Calculated properties

With DFT (r2SCAN), we obtain for tetragonal Zr3Tl4 (P4/mbm) a conventional cell volume of 346.1 Å³ and a number of atoms in the cell of 14.
With DFT (r2SCAN), we obtain for Cu2InBS4 (I-4) a conventional cell volume of 279.2 Å³ and a number of formula units Z of 2.
Calculations on MoPt2-type VPt2 (Immm) with MEAM (force field) yield a conventional cell volume (Z = 2) of 86.30 Å³.
Calculations on κ-Zr9Mo4B with DFT (r2SCAN) yield a conventional cell volume (Z = 2) of 553.3 Å³ and a volume per atom of 19.76 Å³.
With SCAN+rVV10, we obtain for hexagonal YFe2N6 (P6/mmm) a conventional cell volume (9 atoms) of 85.65 Å³.
Calculations on triclinic Zn7Ga3 (P-1) with DFT (r2SCAN) yield a conventional cell volume (10 atoms) of 157.6 Å³ and a volume per atom of 15.76 Å³.
Calculations on tetragonal LaLuAl2O6 (I-42m) with SevenNet-l3i5 (machine-learned potential) yield a conventional cell volume of 211.5 Å³ and a number of atoms in the cell of 20.
With DFT (r2SCAN), we obtain for CuIrO2 (P-1) a conventional cell volume of 784.8 Å³ and a number of atoms in the cell of 72.
With PET-OMat-S (machine-learned potential), we obtain for monoclinic IrPtSi2 (P21/m) a conventional cell volume (Z = 2) of 119.4 Å³.
With DFT (r2SCAN), we obtain for orthorhombic K2Zn6O7 (Pnnm) a conventional cell volume of 390.0 Å³, a number of formula units Z of 2 and a volume per atom of 13.00 Å³.
Calculations on ScNbO4 (P-4m2) with DFT (PBE) yield a conventional cell volume of 64.68 Å³, a number of formula units Z of 1 and a volume per atom of 10.78 Å³.
With DFT (r2SCAN), we obtain for orthorhombic La3Pt4Ge4 (Imm2) a conventional cell volume (Z = 2) of 478.5 Å³.
Calculations on In3P2As (P3m1) with DFT (r2SCAN) yield a conventional cell volume of 159.9 Å³ and a number of formula units Z of 1.
With DFT (r2SCAN), we obtain for MnAuSn (F-43m) a conventional cell volume of 255.4 Å³ and a number of formula units Z of 4.
Calculations on monoclinic Rb2TlCeCl6 (P21/c) with r2SCAN+U yield a conventional cell volume (Z = 2) of 700.4 Å³.
With DFT (LDA), we obtain for monoclinic CuS (C2/m) (remark: doubtful: it relaxed to a cell whose proportions differ from the given one's by over 8%) a conventional cell volume of 107.5 Å³ and a number of formula units Z of 4.
With DFT (PBE), we obtain for rhombohedral LiSr3TaO6 (R-3c) a conventional cell volume (hexagonal axes) of 953.9 Å³ and a number of atoms in the cell of 66.
Calculations on Mn2AuN (P21/m) with DFT (r2SCAN) yield a conventional cell volume of 104.1 Å³, a number of formula units Z of 2 and a volume per atom of 13.01 Å³.
Calculations on hexagonal TlScS2 (P63/mmc) with DFT (PBEsol) yield a conventional cell volume of 177.4 Å³, a number of atoms in the cell of 8 and a volume per atom of 22.17 Å³.
Calculations on SrGaSn5 (R3m) with DFT (r2SCAN) yield a conventional cell volume (hexagonal axes) of 1356 Å³ and a number of atoms in the cell of 42.
Calculations on orthorhombic RuP4 (C2221) with hybrid DFT (HSE06) yield a conventional cell volume of 305.5 Å³ and a number of atoms in the cell of 20.
With HSE12s, we obtain for orthorhombic NaLiCu2S2 (Imm2) a conventional cell volume of 399.4 Å³ and a number of formula units Z of 4.
With PET-OMat-S (machine-learned potential), we obtain for TaNb3Pt4Si4 (Pm) a conventional cell volume of 184.5 Å³ and a number of atoms in the cell of 12.
With r2SCAN+rVV10, we obtain for Tl2GeTe3 (P21/c) a conventional cell volume of 780.5 Å³ and a number of atoms in the cell of 24.
Calculations on rhombohedral ScFeRu3Si3 (R-3m) with DFT (r2SCAN) yield a conventional cell volume (hexagonal axes, Z = 3) of 304.3 Å³.
Calculations on rhombohedral Tl4Y3NpS8 (R-3m) with r2SCAN+rVV10 yield a conventional cell volume (hexagonal axes) of 1253 Å³ and a number of atoms in the cell of 48.
Calculations on monoclinic Mg2Cd2Te3Se (C2) with MACE-MPA-0 (machine-learned potential) yield a conventional cell volume (16 atoms) of 539.0 Å³ and a volume per atom of 33.69 Å³.
With rev-vdW-DF2, we obtain for triclinic TaS2IBr (P-1) a conventional cell volume of 265.7 Å³, a number of atoms in the cell of 10 and a volume per atom of 26.57 Å³.
Calculations on triclinic Hg8Pb3 (P-1) with DFT (r2SCAN) yield a conventional cell volume of 304.3 Å³ and a number of formula units Z of 1.
With optB86b-vdW, we obtain for 2H-NbS2 (P63/mmc) a conventional cell volume (Z = 2) of 117.2 Å³.
With DFT (PBEsol), we obtain for Sc3P2Se (Immm) a conventional cell volume (12 atoms) of 223.0 Å³ and a volume per atom of 18.58 Å³.
Calculations on Ti5Nb2C3N4 (R3m) with SevenNet-0 (machine-learned potential) yield a conventional cell volume (hexagonal axes, Z = 3) of 429.9 Å³ and a volume per atom of 10.24 Å³.